Simulation summary

Calculations on BaSi4O9 (P321) with DFT (r2SCAN) yield a ⟨V_Bader⟩(Ba) of 24.6 Å3, a ⟨V_Bader⟩(Si) of 2.7 Å3 and a ⟨V_Bader⟩(O) of 14.3 Å3.